With r2SCAN+rVV10, we obtain for Ag2HgSeBr2 in Cmc21 a calculated least direct gap with spin-orbit coupling of 1.68 eV.
With r2SCAN+rVV10, we obtain for NaTlCeS3 in No. 11 a calculated least direct gap with spin-orbit coupling of 0.65 eV.
With r2SCAN+rVV10, we obtain for Rb2CuAuBr2Cl4 in No. 139 a calculated least direct gap with spin-orbit coupling of 0.27 eV.
With DFT-r2SCAN, we obtain for InTaTeO5(TeO3) in No. 29 a calculated least direct gap with spin-orbit coupling of 2.88 eV.
Calculations on RbAuH2 in No. 140 with DFT-r2SCAN yield a calculated least direct gap with spin-orbit coupling of 2.50 eV.
Calculations on SrSiTeO6 in P-31c with DFT-r2SCAN yield a calculated least direct gap with spin-orbit coupling of 4.42 eV.